## Ga4Ni4Ca3 (No. 217)
DFT-r2SCAN results
ε″ (interband, 0.5 eV): 85
ε″ (interband, 0.75 eV): 73
ε″ (interband, 1 eV): 38
ε″ (interband, 1.25 eV): 27
ε″ (interband, 1.5 eV): 18
ε″ (interband, 2 eV): 14

## LuOI (P4/nmm)
r2SCAN+rVV10 results
remark: without LO-TO splitting
highest-frequency Γ mode without LO–TO splitting: 549 cm-1